According to the study of adsorption in HSE06 (starting from r2SCAN+rVV10's structures), the CdCoS₂(100) surface (Pna2₁) (slab: large) has a HSE06 adsorption energy of CO of -0.70 eV.